DFT results

Ba2SrHf2TiO9 in Cmmm
functional: MACE-MPA-0 (machine-learned potential)
cell volume (Z = 2): 420.9 Å³
volume per atom: 14.03 Å³

Ag<sub>6</sub>Ga<sub>4</sub>Al<sub>2</sub>Se<sub>5</sub>S<sub>7</sub> in #1
functional: PET-OMat-S+D3(BJ) (machine-learned potential)
cell volume (24 atoms): 536.0 Å³

Cs<sub>2</sub>SnF<sub>4</sub>I<sub>2</sub> in #139
functional: HSE06
cell volume: 557.7 Å³
number of atoms in the cell: 18
volume per atom: 30.98 Å³

ScIrSb in Pnma
functional: r²SCAN
volume of the conventional unit cell (12 atoms): 232.8 Å³

NaLi<sub>3</sub>Ca<sub>3</sub>B<sub>21</sub>AsF in #123
functional: r2SCAN+rVV10
unit cell volume: 643.8 Å³
number of formula units Z: 2

Zn<sub>2</sub>TaN<sub>3</sub> in #166
functional: HSE06
volume of the unit cell (hexagonal axes, Z = 3): 209.2 Å³
volume per atom: 11.62 Å³

KPbGeO<sub>3</sub>F in #187
functional: SevenNet-l3i5 (machine-learned potential)
volume of the conventional unit cell: 141.4 Å³
number of atoms in the cell: 7
volume per atom: 20.20 Å³

ScNi<sub>4</sub>Si<sub>3</sub> in #8
functional: r²SCAN
conventional cell volume (64 atoms): 800.0 Å³